Compound; Space group; Method; Remark; Computed direct band gap [eV]
ZrAgDyS4; Imma; DFT-HSE06; 4f levels left out; 1.43